Calculated properties

DFT-PBEsol run on YCuIn (P-62m) finished: unit cell volume = 182.3 Å³, number of formula units Z = 3, volume per atom = 20.25 Å³
r2SCANh run on tetragonal perovskite barium titanate finished: cell volume V = 64.40 Å³, number of formula units Z = 1
DFT (LDA) run on WSi (Pm-3m) finished: unit cell volume (Z = 1) = 27.38 Å³, volume per atom = 13.69 Å³
DFT-HSE06 run on V6Sn2O (Fm-3m) finished: unit cell volume (Z = 4) = 490.7 Å³